compound  symmetry  functional  result
LaNi2Zn10  No. 69  DFT (r2SCAN)  unscreened plasma energy of free electrons 4.42 eV; least unscreened plasma energy over polarisations 4.36 eV; lowest plasmon 12.76 eV; plasmonic quality −ε1/ε2 at 633 nm 0.26; sunlight absorbed by an opaque piece 32 %; daylight through a 10 nm film 18 %
CePt4P2  No. 62  DFT (r2SCAN)  unscreened plasma energy of free electrons 2.71 eV; least unscreened plasma energy over polarisations 1.22 eV; sunlight absorbed by an opaque piece 47 %; daylight through a 10 nm film 27 %; mean interband ε2 from 800 to 2500 nm 28
CaYNi2  No. 160  r2SCAN+rVV10  unscreened plasma energy of free electrons 3.19 eV; least unscreened plasma energy over polarisations 2.96 eV; lowest plasmon 10.11 eV; plasmonic quality −ε1/ε2 at 633 nm 0.31; sunlight absorbed by an opaque piece 43 %; daylight through a 10 nm film 35 %
Cu5Si (pentacopper silicide)  No. 38  DFT (r2SCAN)  unscreened plasma energy of free electrons 6.61 eV; least unscreened plasma energy over polarisations 6.27 eV; lowest plasmon 15.90 eV; plasmonic quality −ε1/ε2 at 633 nm 0.78; sunlight absorbed by an opaque piece 27 %; daylight through a 10 nm film 25 %
YTaIr  Imma  DFT (r2SCAN)  unscreened plasma energy of free electrons 4.23 eV; least unscreened plasma energy over polarisations 3.84 eV; lowest plasmon 15.74 eV; sunlight absorbed by an opaque piece 43 %; daylight through a 10 nm film 21 %; width of hyperbolic range 0.00 eV
La2Cu2Au3  Cmcm  DFT (r2SCAN)  unscreened plasma energy of free electrons 3.45 eV; least unscreened plasma energy over polarisations 2.97 eV; lowest plasmon 10.53 eV; plasmonic quality −ε1/ε2 at 633 nm 0.45; sunlight absorbed by an opaque piece 39 %; daylight through a 10 nm film 35 %
NbCo4Ga  No. 216  DFT (r2SCAN)  unscreened plasma energy of free electrons 2.63 eV; lowest plasmon 16.88 eV; plasmonic quality −ε1/ε2 at 633 nm 0.16; sunlight absorbed by an opaque piece 37 %; daylight through a 10 nm film 20 %; mean interband ε2 from 800 to 2500 nm 62
Ti2Nb2C3  No. 12  DFT (r2SCAN)  unscreened plasma energy of free electrons 3.34 eV; least unscreened plasma energy over polarisations 2.82 eV; lowest plasmon 22.52 eV; sunlight absorbed by an opaque piece 46 %; daylight through a 10 nm film 26 %; width of hyperbolic range 0.00 eV
Sr6PS2Br3  No. 12  r2SCAN+rVV10  unscreened plasma energy of free electrons 3.47 eV; least unscreened plasma energy over polarisations 3.40 eV; lowest plasmon 1.70 eV; width of clear window above plasmon 1.19 eV; sunlight absorbed by an opaque piece 60 %; daylight through a 10 nm film 94 %
SrMg9Al3  No. 12  DFT (r2SCAN)  unscreened plasma energy of free electrons 4.71 eV; least unscreened plasma energy over polarisations 4.06 eV; lowest plasmon 11.53 eV; plasmonic quality −ε1/ε2 at 633 nm 1.2; sunlight absorbed by an opaque piece 20 %; daylight through a 10 nm film 18 %
Ba4Ag3Al  No. 25  DFT (r2SCAN)  unscreened plasma energy of free electrons 2.57 eV; least unscreened plasma energy over polarisations 1.36 eV; lowest plasmon 7.98 eV; plasmonic quality −ε1/ε2 at 633 nm 0.69; sunlight absorbed by an opaque piece 43 %; daylight through a 10 nm film 49 %
NiPt2Sn4  No. 166  DFT (r2SCAN)  unscreened plasma energy of free electrons 6.10 eV; least unscreened plasma energy over polarisations 4.48 eV; lowest plasmon 14.98 eV; plasmonic quality −ε1/ε2 at 633 nm 0.12; sunlight absorbed by an opaque piece 36 %; daylight through a 10 nm film 21 %
VPdPt2  P4/mmm  DFT (r2SCAN)  unscreened plasma energy of free electrons 4.40 eV; lowest plasmon 22.01 eV; sunlight absorbed by an opaque piece 35 %; daylight through a 10 nm film 8 %; width of hyperbolic range 0.00 eV; mean interband ε2 from 800 to 2500 nm 41
Ga2Al5  C2/c  DFT (r2SCAN)  unscreened plasma energy of free electrons 10.25 eV; least unscreened plasma energy over polarisations 9.85 eV; lowest plasmon 15.02 eV; plasmonic quality −ε1/ε2 at 633 nm 2.5; sunlight absorbed by an opaque piece 8 %; daylight through a 10 nm film 7 %
Ag2CuInSe4  No. 121  DFT (r2SCAN)  unscreened plasma energy of free electrons 2.22 eV; least unscreened plasma energy over polarisations 0.79 eV; lowest plasmon 15.72 eV; sunlight absorbed by an opaque piece 61 %; daylight through a 10 nm film 59 %; width of hyperbolic range 0.00 eV
Mn6FeCo  No. 123  DFT (r2SCAN)  unscreened plasma energy of free electrons 2.86 eV; least unscreened plasma energy over polarisations 2.51 eV; lowest plasmon 14.09 eV; sunlight absorbed by an opaque piece 42 %; daylight through a 10 nm film 16 %; width of hyperbolic range 0.00 eV
TiNbSn  No. 194  DFT (r2SCAN)  unscreened plasma energy of free electrons 3.73 eV; least unscreened plasma energy over polarisations 3.16 eV; lowest plasmon 17.96 eV; sunlight absorbed by an opaque piece 43 %; daylight through a 10 nm film 21 %; width of hyperbolic range 0.00 eV
La3ZnIn2  No. 164  DFT (r2SCAN)  unscreened plasma energy of free electrons 2.63 eV; lowest plasmon 11.52 eV; plasmonic quality −ε1/ε2 at 633 nm 0.07; sunlight absorbed by an opaque piece 41 %; daylight through a 10 nm film 20 %; width of hyperbolic range 0.00 eV
CaNi5Al7  No. 44  DFT (r2SCAN)  unscreened plasma energy of free electrons 3.41 eV; least unscreened plasma energy over polarisations 3.06 eV; lowest plasmon 16.36 eV; plasmonic quality −ε1/ε2 at 633 nm 0.31; sunlight absorbed by an opaque piece 39 %; daylight through a 10 nm film 32 %
MgAg2ZnAl  No. 156  DFT (r2SCAN)  unscreened plasma energy of free electrons 6.76 eV; least unscreened plasma energy over polarisations 6.70 eV; lowest plasmon 9.82 eV; sunlight absorbed by an opaque piece 35 %; daylight through a 10 nm film 20 %; width of hyperbolic range 0.00 eV
Ti2C (dititanium carbide)  No. 62  DFT (r2SCAN)  unscreened plasma energy of free electrons 3.06 eV; least unscreened plasma energy over polarisations 2.52 eV; lowest plasmon 15.55 eV; sunlight absorbed by an opaque piece 51 %; daylight through a 10 nm film 36 %; width of hyperbolic range 0.00 eV
La2PdPtZn  No. 11  DFT (r2SCAN)  unscreened plasma energy of free electrons 3.18 eV; least unscreened plasma energy over polarisations 2.48 eV; lowest plasmon 11.67 eV; plasmonic quality −ε1/ε2 at 633 nm 0.25; sunlight absorbed by an opaque piece 43 %; daylight through a 10 nm film 36 %
Mg14GaSn  No. 123  DFT (r2SCAN)  unscreened plasma energy of free electrons 6.72 eV; least unscreened plasma energy over polarisations 6.63 eV; lowest plasmon 11.59 eV; plasmonic quality −ε1/ε2 at 633 nm 1.9; sunlight absorbed by an opaque piece 14 %; daylight through a 10 nm film 20 %
HfCoRhAl  No. 216  DFT (r2SCAN)  unscreened plasma energy of free electrons 3.58 eV; lowest plasmon 16.30 eV; sunlight absorbed by an opaque piece 53 %; daylight through a 10 nm film 26 %; mean interband ε2 from 800 to 2500 nm 19